Within r2SCAN, BaIrF6 (barium hexafluoroiridate(IV)) in R-3 is found to have a unit cell volume (hexagonal axes) of 343.4 Å³ and a number of formula units Z of 3.
L12 titanium trialuminide was studied in r2SCAN, where its unit cell volume (Z = 1) equals 61.91 Å³.
Within r2SCAN, Hf3Ti4Sn2 in C2/m is found to have a unit cell volume of 356.2 Å³ and a number of atoms in the cell of 18.
Within PET-OMAD-S (machine-learned potential), rock-salt RbCl in Fm-3m is found to have a unit cell volume of 280.1 Å³ and a number of formula units Z of 4.
TiTaVSi6 in P2 was studied in SevenNet-l3i5 (machine-learned potential), where its unit cell volume equals 125.6 Å³, its number of formula units Z equals 1 and its volume per atom equals 13.95 Å³.
Within SevenNet-0 (machine-learned potential), HfTiIr6 in Fm-3m is found to have a unit cell volume of 483.7 Å³ and a number of formula units Z of 4.
NbSn2Te3SSe2 in Cm was studied in r2SCAN+D3(BJ), where its unit cell volume equals 519.4 Å³ and its number of atoms in the cell equals 18.
Within r2SCAN, Lu3CuSiS7 in P63 is found to have a unit cell volume (24 atoms) of 466.1 Å³.
Within rev-vdW-DF2, ZrSeTe in P3m1 is found to have a unit cell volume (Z = 1) of 82.79 Å³.
Within PBEsol, Ga3PAsSb in P3m1 is found to have a unit cell volume (12 atoms) of 284.2 Å³.
Within r2SCAN, Na2BiSbSe4 in P2/m is found to have a unit cell volume (8 atoms) of 211.0 Å³.
galena (lead sulfide) in Fm-3m was studied in PBEsol, where its unit cell volume equals 205.6 Å³ and its number of atoms in the cell equals 8.
TaMoRu3Ir3 in P-6m2 was studied in rev-vdW-DF2, where its unit cell volume (Z = 1) equals 115.8 Å³ and its volume per atom equals 14.47 Å³.
Ca2LaZn in I4/mmm was studied in r2SCAN+rVV10, where its unit cell volume equals 533.6 Å³ and its number of formula units Z equals 4.
Within SevenNet-l3i5 (machine-learned potential), HfVCN in P3m1 is found to have a unit cell volume of 42.24 Å³ and a number of formula units Z of 1.
HfCuAg in P4/nmm was studied in r2SCAN, where its unit cell volume (6 atoms) equals 100.1 Å³.
Within SOGGA, Ca2Au4ZnGaIn2 in C222 is found to have a unit cell volume (Z = 2) of 423.5 Å³.
MgLuY in I4mm was studied in HSE06, where its unit cell volume (6 atoms) equals 172.6 Å³.
Within MACE-MPA-0 (machine-learned potential), FePb2 in P42/mnm (remark: not the ground state) is found to have a unit cell volume of 152.5 Å³ and a number of formula units Z of 2.
Within r2SCAN+U, BiCu7O12 in Im-3 is found to have a unit cell volume of 386.4 Å³ and a number of formula units Z of 2.
SrMg2In2 in I4/mmm was studied in HSE06, where its unit cell volume (Z = 2) equals 288.1 Å³.
Within r2SCAN, SmNiSb2 in P4/nmm is found to have a unit cell volume (8 atoms) of 183.7 Å³.
Within r2SCAN, ScAlSi2 in P-3m1 is found to have a unit cell volume of 142.5 Å³ and a number of formula units Z of 2.
Zr2CuZn3 in Pmm2 was studied in r2SCAN, where its unit cell volume equals 99.78 Å³, its number of formula units Z equals 1 and its volume per atom equals 16.63 Å³.